[r2SCAN meta-GGA] Cr2O8RbSc (No. 164), (0001) facet, outermost layer a half-occupied layer of Rb, subsurface O: surface energy = 0.2 J/m²
[r2SCAN meta-GGA] IrSiTb (No. 62), (001) facet, outermost layer Tb, subsurface Si: surface energy = 1.8 J/m²
[r2SCAN meta-GGA] LuHf3Pt4Sn4 (P-43m), (221) surface: surface energy = 1.8 J/m²
[r²SCAN+rVV10] AgGa5O8 (F-43m), (100) surface: surface energy = 0.9 J/m²
[r²SCAN+rVV10] As2Te3 (No. 144), (11-25) facet: surface energy = 0.3 J/m²
[MACE-MPA-0 (machine-learned potential)] Co4NiPt3 (No. 71), (010) facet, 7.5 Å thin film: surface energy = 2.2 J/m²
[r2SCAN meta-GGA] Mn2Fe21B6 (Fm-3m), (110) surface: surface energy = 2.5 J/m²
[r²SCAN+rVV10] CsNb2S4 (Pnnm), (010) surface: surface energy = 0.3 J/m²
[r2SCAN meta-GGA] N6Sc8Ti (No. 148), (2-1-13) facet: surface energy = 1.6 J/m²
[r2SCAN meta-GGA] orthorhombic perovskite CaO3Ru, (100) facet: surface energy = 1.4 J/m²
[r2SCAN meta-GGA] Co4Na3Sn13 (No. 223), (100) facet, spin-unpolarized: surface energy = 0.6 J/m²
[r²SCAN+rVV10] Ge3S8Si (No. 5), (112) facet (remark: may be polar): surface energy = 0.5 J/m²